Calculated properties

crystal  symmetry  functional  remark  result
Ni3Si on AlGaN2(0001)  -  r2SCAN with HSE06 band edges  this method failed its lab check  φBn 2.31 eV; φBp 1.88 eV
MgMn4Ge3  Ama2  r2SCAN meta-GGA  -  net spin moment 0.00 μB per atom